Computed values

CoNi3Al4 (Fmmm), Cd substituting for Al (site 1 of 3), 12.5% Cd
functional: DFT-PBE
lattice constant a: 5.829 Å
lattice constant b: 8.280 Å
lattice constant c: 16.52 Å
mean distance from the doped site to its 8 nearest neighbours: 2.585 Å
change in volume per atom: 3.804 %

orthorhombic Y3CSb (Cmcm, orthorhombic)
functional: DFT-r2SCAN
volume: 23.7 Å³/atom

quadruple perovskite CaCu3Fe4O12 (Im-3)
functional: r²SCANh
density: 5.66 g/cm³

monoclinic LiSbO2 (C2/c, monoclinic)
functional: r²SCAN+rVV10 with independent particles and HSE06's gap, at long wavelengths
long-wave birefringence by independent particles: 0.143
long-wave refractive index by independent particles: 2.02